Calculated properties

Mg2Pd2Zn3 (space group C2/m, monoclinic) was studied in r²SCAN, where its D(EF) equals 0.35 per eV per atom.
C4Hf2MoZr (space group Pmmm, orthorhombic) was studied in HISS, where its calculated bandgap equals 0.00 eV.
Within r²SCAN, Mg2N6Nb3V (space group P6_3/mcm, hexagonal) (remark: the magnetic order is undecided) is found to have a net magnetic moment μ of 0.00 μB/atom.
CaPdIrO6 (space group P-31c) was studied in r²SCAN, where its K/μ equals 2.25, its longitudinal speed of sound equals 5.27 km s⁻¹, its transverse speed of sound equals 2.78 km s⁻¹, its average sound velocity equals 3.11 km s⁻¹, its T_Debye equals 396 K and its κL,min equals 1.1 W/m·K.
Within r²SCAN, CrNb3Ru2 (space group P4/mmm, tetragonal) is found to have a net magnetic moment μ of 0.00 μB/atom.
A Zr-site vacancy in Ba4O12TiZr3 (space group I4mm, tetragonal) (site 2a at 0 0 0.25, in the growth that favours it most) was studied in r2SCAN with HSE06 band edges (remark: By its imaginary polar vibration the perfect crystal would distort at 0 K, and these numbers are for the undistorted form), where its E_form at the VBM (q = -4) equals 10.60 eV.
Within Meep, on r2SCAN with the gap of VASP's G₀W₀@r2SCAN, NiInF6 (space group P-1) (gap: G0W0, wavelength: 193, period: 100, width: 30, height: 150) is found to have a wire-grid polarizer extinction ratio at 193 nm of 13.4 dB and a WGP transmittance at 193 nm of 46 %.
NaBaUO4 (space group I4mm) was studied in HSE, where its calculated bandgap equals 3.61 eV.
Within r2SCAN shifted to the HSE06 gap, CaTiGeO5 (space group C2/c) is found to have a RI (long-wavelength limit) of 1.98, an electronic contribution to the dielectric constant of 3.94, a n at 589 nm of 2.04, a Δn (long-wavelength limit) of 0.154, a birefringence value (Δn) at λ = 589 nm of 0.180 and an Abbe number of 26.
Within r2SCAN+rVV10, the (10-1) facet of AsS2Sb2 (space group C2/m, monoclinic) (outermost layer S, subsurface Sb) is found to have a specific surface energy of 0.57 J m-2.
Within r2SCAN+rVV10, Cm B4C(010) on P-4m2 InGaSb2(100) [zincblende (110)] is found to have a work of separation (WoS) of 2.47 J m-2, a closest atomic contact across the interface of 2.03 Å and an interface dipole potential of -0.412 eV.
Within r2SCAN+U, RbSrUCl6 (space group P-31c) is found to have an electron density-of-states effective mass of 10 m0, a conduction band effective density of states Nc at 300 K of 8.4e+20 cm⁻³, a splitting between the lowest CB and the next like-spin CB of 0.00 eV, an absolute energy difference between the majority- and minority-spin conduction band edges of 0.32 eV, a hole density-of-states effective mass of 39 m0 and an effective density of states at the valence band edge at 300 K of 6.1e+21 cm⁻³.
PdPtTa6 (space group Pm-3, cubic) was studied in vdW-DF-cx, where its E_mix (ref. Ta3Pt and Ta3Pd, both Pm-3n) equals -2.867 meV atom⁻¹.
Nd2SnZn5 (space group Cmcm, orthorhombic) was studied in r²SCAN, where its C_abs/V of a small sphere in water (400–700 nm) equals 13 μm²/μm³ and its C_abs/V of a small sphere in water (700–1350 nm) equals 5.3 μm²/μm³.
Within r²SCAN, WNiRhPt3 (space group Cmcm) is found to have a nearest-neighbour Ni–Pt distance of 2.64 Å, a nearest-neighbour Rh–Pt distance of 2.66 Å and a nearest-neighbour W–Pt distance of 2.72 Å.
SnSi2Ge2 (space group Cm) was studied in GGA-PBEsol, where its lowest ω_opt(Γ) (< 0 if imaginary) equals 52.50 cm-1.
TiMnRu2 (space group P4/mmm) was studied in r²SCAN, where its enthalpy of formation equals -0.45 eV atom⁻¹.
Within r²SCAN, a neutral Mg-site vacancy in Ga2Mg5 (space group Ibam, orthorhombic) (site 4a at 0 0 0.25, Mg-rich) is found to have a formation energy without structural relaxation of 0.91 eV.
Within r2SCAN+rVV10, K2LiGaBi2 (space group Ibam) is found to have a principal component of the electric field gradient at the bismuth site of -52.7 ×10²¹ V/m², an EFG asymmetry (Bi) of 0.05, a magnitude of CQ(Bi) of 538 MHz and a Bi NQR frequency ν_NQR (highest line) of 89.6 MHz.
AuCl6Sb (space group P-1, triclinic) was studied in r2SCAN+rVV10, where its enthalpy of formation equals -0.74 eV atom⁻¹.
AuSn2 (space group I4/mcm, tetragonal) was studied in r²SCAN, where its bare Drude plasma energy equals 6.94 eV, its lowest plasmon frequency equals 12.49 eV, its plasmonic FOM (−Re ε/Im ε) at 633 nm equals 0.86, its solar absorptance of an opaque sample equals 22 %, its daylight transmission at 10 nm thickness equals 12 % and its hyperbolic bandwidth equals 0.00 eV.
The (001) facet of S3Sc2 (space group Fddd, orthorhombic) (5.5 Å film) was studied in PET-MAD-S 1.6 (machine-learned potential), where its specific surface energy equals 0.68 J m-2.
Within GGA-PBEsol, B3CLa2 (space group Imm2, orthorhombic) is found to have a bulk modulus of 151 GPa.
Within r²SCAN, CsF6HRh (space group P-1, triclinic) is found to have an energy above the ground-state hull of 15 meV atom⁻¹, a crystal binding energy relative to isolated atoms of 3.60 eV atom⁻¹ and a theoretical density of 4.09 g cm⁻³.
When unstrained BiNbO4 (phase not stated) is measured, the band gap is 3.5 eV. BiNbO4 (space group C2/c) (+0.75% biaxial strain in the (010) plane) was studied in HSE, where its calculated bandgap equals 3.82 eV.
Within r2SCAN+rVV10, Au (111) bonded to rhombohedral oxyfluoride-structured YOF (0001) (remark: this method failed a lab check: a work of adhesion's change between two substrates) is found to have an interfacial cleavage energy of 0.46 J m-2, a work of adhesion (limited to the metal's work of cohesion) of 0.46 J m-2 and an angle of contact of 129 deg.
Hf2MnGa (space group P4/mmm) was studied in r²SCAN, where its calculated band gap with SOC equals 0.00 eV.
Within r²SCAN, Ca4In3 (space group R-3m, rhombohedral) is found to have a hyperbolic bandwidth of 0.00 eV and a mean ε2 over 800–2500 nm (interband only, no Drude term) of 36.
Within HSE03, Al3V2Zn3 (space group C222, orthorhombic) (remark: doubtful) is found to have a Debye temperature from elastic wave velocities of 482.2 K.
Within r2SCAN+rVV10, C6H14ClNO6 (space group P2_1, monoclinic) is found to have an energy above the ground-state hull of 428 meV atom⁻¹, a crystal binding energy relative to isolated atoms of 4.02 eV atom⁻¹ and a theoretical density of 1.59 g cm⁻³.
Within r²SCAN, Co2NiTi2 (space group Cmcm, orthorhombic) is found to have a principal component of the electric field gradient at the nickel site of 2.68 ×10²¹ V/m², an EFG asymmetry (Ni) of 0.77, a magnitude of CQ(Ni) of 10.5 MHz and a Ni NQR frequency ν_NQR (highest line) of 5.75 MHz.
Within r2SCAN+rVV10, Br2Cl2In2Pb (space group C2/m, monoclinic) is found to have an enthalpy of formation of -0.98 eV atom⁻¹.